Crystal & Symmetry & Case & measured & Theory & Remark & Result \\
\hline
tetragonal Bi3 Cl1 O4 & P4/mmm & - & Bi3 Cl1 O4 (phase not stated): band gap = 2.8 eV & DFT-HSE06 & - & calculated least direct gap 2.54 eV; calculated band gap with spin-orbit coupling 1.82 eV; calculated least direct gap with spin-orbit coupling 2.37 eV \\
trigonal B1 Cl1 O3 Sn2 & P321 & - & - & DFT-r2SCAN & - & hole mass (harmonic mean over directions) 1.009 m_e \\
orthorhombic Au1 Cu1 & Pmma & - & - & PET-OMAD-S (machine-learned potential) & - & lowest optical phonon at the zone centre (negative if imaginary) 49.31 cm⁻¹ \\
tetragonal Al1 Ca2 Pt3 Si4 & P$\bar{4}$m2 & - & - & DFT-r2SCAN & - & interband ε2 (0.5 eV) 72; interband ε2 (0.75 eV) 39; interband ε2 (1 eV) 22; interband ε2 (1.25 eV) 18; interband ε2 (1.5 eV) 16; interband ε2 (2 eV) 11 \\
tetragonal Ag2 Si2 Tb1 & I4/mmm & - & - & DFT-r2SCAN & - & mean Bader basin volume (Tb) 17.6 Å³; mean Bader basin volume (Ag) 18.7 Å³; mean Bader basin volume (Si) 18.4 Å³ \\
monoclinic Bi1 K2 La1 S4 & P2/m & - & - & r2SCAN+rVV10 & - & quadrupole coupling size (Bi) 32.5 MHz; highest NQR line (Bi) 5.23 MHz \\
Ge$_{0.75}$Sn$_{0.25}$Se & Pnma & random solid solution & - & DFT-HSE06 & - & gaps to the conduction edge at other points (near k = (0, 0.32, 0)) 1.36 eV; gaps to the conduction edge at other points (near k = (0, 0, 0.16)) 1.46 eV; gaps to the conduction edge at other points (near k = (0, 0.43, 0.1)) 1.47 eV; gaps to the conduction edge at other points (near k = (0, 0.31, 0.23)) 1.48 eV; gaps to the conduction edge at other points (near k = (0, 0.22, 0)) 1.69 eV \\
monoclinic Ce1 Ga1 Te2 & P2$_1$/m & - & - & r2SCAN+rVV10 shifted to the HSE06 gap & - & refractive index at long wavelengths 3.50; electronic permittivity 12.3; refractive index at 589 nm 4.55; birefringence at long wavelengths 0.227; birefringence at 589 nm 1.144; onset of direct absorption at 1 per μm 1.61 eV \\
full-Heusler Co$_2$FeSi & - & - & - & DFT-r2SCAN & - & density 7.63 g/cm³; energy above competing phases -43 meV/atom; cohesive energy 5.11 eV/atom; states at Fermi level 0.17 per eV per atom \\
tetragonal NdOBr(001) covered by cubic ScPt(111) & - & - & - & r2SCAN+rVV10 with HSE06 band edges & this method failed a lab check: a barrier's change between two metals on one substrate; 4f levels left out & electron barrier 1.58 eV; hole barrier 3.92 eV \\
SbSiTe3 & R-3 & (0001) surface & - & the study of adsorption in HSE06 (starting from r2SCAN+rVV10's structures) & - & adsorption energy of CO by HSE06 0.01 eV \\
CaPt2Al2 & I4/mmm & (103) surface & - & DFT-r2SCAN & - & surface energy 1.19 J/m² \\
orthorhombic Cd1 Cs1 Rb1 Sn1 Te4 & Fdd2 & temperature: 300 & - & r2SCAN+rVV10 & - & lattice thermal conductivity along c at 300 K by the Boltzmann equation in r2SCAN 0.23 W/(m K) \\
orthorhombic Al1 B3 O7 Sr1 & Cmme & electrons as charge carriers & - & HSE06+SOC & - & Seebeck coefficient at 900 K (doping 1e+18 per cm³) -609 μV/K; Seebeck coefficient at 900 K (doping 1e+19 per cm³) -411 μV/K; Seebeck coefficient at 900 K (doping 1e+20 per cm³) -223 μV/K; Seebeck coefficient at 900 K (doping 1e+21 per cm³) -84 μV/K \\
monoclinic Nb6 Ni1 Ru5 & C2/m & - & - & DFT-r2SCAN & - & permittivity at 633 nm (ε1) 1.9; permittivity at 633 nm (ε2) 38 \\
orthorhombic Ca1 Mn2 O5 & Pmmn & ε = +3% along [001], all other strain components zero & - & PBEsol+DMFT & - & largest lasting moment of a d shell in the paramagnet 2.892 μB; largest instantaneous moment of a d shell 3.103 μB \\
tetragonal Ge1 Ir1 Ta1 & P$\bar{4}$2m & - & - & PET-OMat-S (machine-learned potential) & - & shear modulus (Hill average) 59.50 GPa; Young's modulus (Hill average) 160.2 GPa; elastic constant C11 245.0 GPa; elastic constant C12 145.8 GPa; elastic constant C13 132.5 GPa; elastic constant C33 252.7 GPa \\
cubic Co7 Pt1 & Fm$\bar{3}$m & - & - & DFT-r2SCAN & - & largest atomic moment 2.04 μB; magnetisation 1.74 T; size of the spin polarisation at Fermi level 68 %; lead of parallel spins over the best other order 126 meV per magnetic atom \\
orthorhombic Ba3 Ge5 & Cmcm & - & - & DFT-r2SCAN & - & bulk modulus 39 GPa \\
monoclinic C$_{12}$H$_{12}$CoN$_{10}$O$_2$ & P2$_1$/c & - & - & DFT-HSE06 & - & calculated least direct gap 3.86 eV \\
tetragonal Ca1 Sn2 Zn2 & P4/nmm & - & - & DFT-r2SCAN & - & unscreened plasma energy of free electrons 4.73 eV; least unscreened plasma energy over polarisations 1.55 eV; lowest plasmon 12.43 eV; sunlight absorbed by an opaque piece 41 %; daylight through a 10 nm film 15 %; width of hyperbolic range 0.64 eV \\
NiSi(001)/Si(001) interface with Sn substituted for Si & - & 2D concentration of 1.12×10¹⁴ atoms per cm² & - & DFT-HSE06 & an idealized interface; the same calculation in r2SCAN failed its lab check & shift of the electron barrier (doped less clean) -0.03 eV \\
Ca2CdWO6 & R3 & - & - & DFT-r2SCAN & - & volume 13.1 Å³ per atom \\
amorphous Ge16Sb7Se70Te7 & - & - & - & DFT-r2SCAN & a learned potential made the glass & static dielectric constant 11.174 \\